DFT results

## orthorhombic LaY2Sn7 in Cmmm
r2SCAN results
average Bader charge of La: 1.23 e
average Bader charge of Y: 1.55 e
average Bader charge of Sn: -0.62 e

## rhombohedral Ba2PdZnAl6 in R-3m
r2SCAN results
average Bader charge of Ba: 1.18 e
average Bader charge of Pd: -3.59 e
average Bader charge of Zn: -0.89 e
average Bader charge of Al: 0.36 e

## rhombohedral TlBi2NiO6 in R3
r2SCAN+U results
average Bader charge of Tl: 1.55 e
average Bader charge of Bi: 2.04 e
average Bader charge of Ni: 1.35 e
average Bader charge of O: -1.16 e

## orthorhombic VGaSn in Pnma
r2SCAN results
average Bader charge of V: 0.66 e
average Bader charge of Ga: -0.36 e
average Bader charge of Sn: -0.30 e

## TiPdP in Pnma
r2SCAN results
average Bader charge of Ti: 1.45 e
average Bader charge of Pd: -0.44 e
average Bader charge of P: -1.01 e

## monoclinic Zr2Ti4In3N3 in C2/c
r2SCAN results
average Bader charge of Zr: 1.51 e
average Bader charge of Ti: 1.39 e
average Bader charge of In: -0.91 e
average Bader charge of N: -1.96 e

## monoclinic KH2F3 in C2/c
r2SCAN results
average Bader charge of K: 0.91 e
average Bader charge of H: 0.74 e
average Bader charge of F: -0.80 e

## Tl3GdS3 in P21/m
r2SCAN+rVV10 results
average Bader charge of Tl: 0.53 e
average Bader charge of Gd: 1.91 e
average Bader charge of S: -1.17 e

## Cs2InV2F7 in I4/mmm
r2SCAN+U results
average Bader charge of Cs: 0.90 e
average Bader charge of In: 0.94 e
average Bader charge of V: 1.62 e
average Bader charge of F: -0.85 e

## SrHg4F10 in I4/m
r2SCAN results
average Bader charge of Sr: 1.72 e
average Bader charge of Hg: 1.37 e
average Bader charge of F: -0.72 e

## Cs3Y3PuSe8 in R-3m
r2SCAN+rVV10 results
average Bader charge of Cs: 0.79 e
average Bader charge of Y: 1.97 e
average Bader charge of Pu: 1.84 e
average Bader charge of Se: -1.27 e

## monoclinic Lu3BiO3 in C2/m
r2SCAN results
average Bader charge of Lu: 2.02 e
average Bader charge of Bi: -1.67 e
average Bader charge of O: -1.47 e